Calculated properties

[PET-OMat-S (machine-learned potential)] NbPt2Ni (I-4m2): bulk elastic modulus = 231 GPa